First-principles data

* HfPtNi₄ (F4̄3m), neutral hafnium-on-nickel antisite, supercell of 24 atoms: rMS-RPBEl density of states within about 0.4 eV of the Fermi level 0.839 states/eV per atom
* HfMoS3Te (P3m1): r²SCAN+D3(BJ) (remark: doubtful: the cells may be in different spin or electronic states, so their differences needn't come from the stated change; without LO-TO splitting) highest zone-center phonon frequency 435 cm⁻¹
* Dy(OH)₂Cl (P2₁/m), free holes: r²SCAN+SOC Seebeck coefficient at 600 K (doping 1e+18 per cm³) 700 μV/K, Seebeck coefficient at 600 K (doping 1e+19 per cm³) 502 μV/K, Seebeck coefficient at 600 K (doping 1e+20 per cm³) 309 μV/K, Seebeck coefficient at 600 K (doping 1e+21 per cm³) 147 μV/K
* germanium telluride (Pnma): HSE06+SOC undoped conductivity over relaxation time (c, 300 K) 0.00023 ×10¹⁸ per Ω m s, undoped conductivity over relaxation time (c, 600 K) 0.059 ×10¹⁸ per Ω m s, undoped conductivity over relaxation time (c, 900 K) 0.46 ×10¹⁸ per Ω m s
* olivine FePO4 (Pnma): r²SCAN+U Neel temperature 96 K, mean field temperature 173 K, Curie Weiss temperature -277 K, magnon bandwidth 20 meV, fastest magnon speed 7.1 km/s, slowest magnon speed 3.4 km/s [observed: Néel temperature 114 K (η (heterosite), magnetic susceptibility); FePO4 (trigonal, P3121): Curie-Weiss temperature -60 K]
* LaAuZn₂ (Amm2): r2SCAN electrons per atom (filled shells, Zn 3d) 9.9, band centre from the Fermi level (filled shells, Zn 3d) -7.48 eV
* Sc2OSe2 (Pnma): r2SCAN volume 19 Å³ per atom
* BaCu₃F₉ (Amm2): r2SCAN mean electron effective mass 5.20 electron masses
* Na₄Ni(P₂O₇)F₂ (Imma): r²SCAN+U energy above hull 0.0 meV/atom, density 2.95 g/cm³
* In₈GaBi₂ (C2/m): r2SCAN volume 28 Å³ per atom
* Na₄MgSi₂Te₆ (C2): r²SCAN+rVV10 electron density of states mass 1.1 m_e, effective density of conduction states at 300 K 3e+19 per cm³, distance to the next conduction band 0.55 eV, hole mass 1.7 m_e, hole density of states mass 3.7 m_e, effective density of valence states at 300 K 1.8e+20 per cm³
* K₂NaTlBr₄ (P2/m): r²SCAN+rVV10 volume 33 Å³ per atom
* monoclinic hafnium oxide (P2₁/c), missing oxygen atom neighboring lanthanum substituting for hafnium: HSE06 transition level above valence band (-1/-2) 5.49 eV, transition level below conduction band (-1/-2) 0.19 eV
* SbTeSe4 (P2/m), (001) surface: r²SCAN+rVV10 work function 5.4 eV
* Ta3Nb5Pt2 (Amm2): MS1 density of states within about 0.4 eV of the Fermi level 0.990 states/eV per atom, energy of mixing from Ta4Pt and Nb4Pt in the Fmmm structure -0.688 meV/atom
* TiMnFe₄ (F4̄3m): r2SCAN largest atomic moment 3.64 μB, magnetisation 1.71 T, size of the spin polarisation at Fermi level 70 %, lead of parallel spins over the best other order 136 meV per magnetic atom
* a-(Ta₂O₅)₀.₄₄₉(ZrO₂)₀.₃₉₁(SiO₂)₀.₀₈₇(BaO)₀.₀₇₂: r²SCAN+rVV10 (remark: a learned potential made the glass) harmonic heat capacity (100 K) 0.143 J/(g K), harmonic heat capacity (150 K) 0.210 J/(g K), harmonic heat capacity (200 K) 0.262 J/(g K), harmonic heat capacity (250 K) 0.301 J/(g K), harmonic heat capacity (300 K) 0.330 J/(g K), harmonic heat capacity (400 K) 0.370 J/(g K)
* TiFe3 (Fm-3m): r2SCAN plasma frequency 4.72 eV, rms Fermi velocity 3.87 ×10⁵ m/s, resistivity times mean free path 10.3 ×10⁻¹⁶ Ω m², spin polarisation of current -11 %
* MnCmO3 (Pnma): HSE06 theoretical band gap 1.7 eV
* Ca₃AlGa₂Si₂NbO₁₄ (C2): PBEsol volume 12 Å³ per atom
* Cs₂CeAg₂S₄ (C2/m): r²SCAN+rVV10 field gradient Vzz (Cs) -7.92 ×10²¹ V/m², field gradient's asymmetry (Cs) 0.14, quadrupole coupling size (Cs) 0.656 MHz, highest NQR line (Cs) 0.140 MHz, field gradient Vzz (Ag) 1.72 ×10²¹ V/m², field gradient's asymmetry (Ag) 0.96
* Mg₃WN₄ (Pmn2₁), interstitial magnesium, growth conditions most conducive to defect formation: r²SCAN with HSE06 band edges formation energy with Fermi level in mid gap 2.59 eV
* LiFeI₄ (I4̄): r2SCAN formation energy -0.9 eV per atom
* K2GeH6 (Fm-3m): r²SCAN+rVV10 density 2.21 g/cm³, energy above competing phases 77 meV/atom, cohesive energy 2.31 eV/atom
* Pd₅PtCu₄ (P2/m): MS1 (remark: doubtful: it includes the strain energy of another functional's geometry) energy of mixing from Pt3Cu2 and Pd3Cu2 in the R-3m structure -2.966 meV/atom
* AgGaGeSe4 (I-4): r²SCAN+SOC undoped conductivity over relaxation time (a, 900 K) 0.00048 ×10¹⁸ per Ω m s, undoped conductivity over relaxation time (c, 900 K) 0.00033 ×10¹⁸ per Ω m s
* Ca₆Sb₃O₂ (I4/mmm): r²SCAN+rVV10 elastic constant (C11) 73.6 GPa, elastic constant (C12) 54.6 GPa, elastic constant (C13) 32.9 GPa, elastic constant (C33) 93.7 GPa, elastic constant (C44) 23.5 GPa, elastic constant (C66) 48.6 GPa
* CaGe₃S₄ (Pm), (010) biaxial strain, ε = +1.2%: r²SCAN+rVV10 (remark: doubtful: this method may have relaxed the cell to another structure than the given one) lowest optical phonon at the zone centre (negative if imaginary) 45.98 cm⁻¹
* SrRh₅Ge₃ (Pnma), spin polarisation off: r2SCAN formation energy -0.7 eV per atom
* tetragonal dichromium boride: r²SCAN, intrinsic part, bands filled at 300 K spin Hall conductivity in r2SCAN with the spin along its own flow 74 ħ/e S/cm, spin Hall conductivity in r2SCAN -224 ħ/e S/cm
* Ga₂SiTe (I4̄2d): AMSET without the carriers' screening of phonons (r²SCAN's bands fitted to HSE06's, with spin-orbit coupling) Seebeck coefficient with 10¹⁹ electrons per cm³ at 600 K by AMSET -445 μV/K, rate at which polar phonons scatter electrons in the pure crystal at 600 K 34.3 per ps
* CuNi₂AuN (P4/mmm): PBEsol elastic constant C33 310.6 GPa, elastic constant C44 63.86 GPa, Drude plasma energy (mean over directions) 3.476 eV, Drude plasma energy (in the basal plane) 3.930 eV, Drude plasma energy (along c) 2.313 eV, resistivity times mean free path, ρλ (mean over directions) 13.22 10⁻¹⁶ Ω m²